{"formula": "In4PAs3", "sg": "R3m", "xc": "MACE-MPA-0 (machine-learned potential)", "volume of the conventional unit cell (hexagonal axes) [Å³]": 693.6, "number of formula units Z": 3, "volume per atom [Å³]": 28.90}